Calculated properties

r²SCAN run on Au7Ag2In2 (space group C2/m) finished: heat of formation = -0.10 eV/atom